First-principles data

Sr2LaGa4 (space group Immm) | r2SCAN | D(EF) 0.55 per eV per atom
LaNiMn2N3 (space group I4/mmm, tetragonal) | r2SCAN | net magnetic moment μ 0.01 μ_B/atom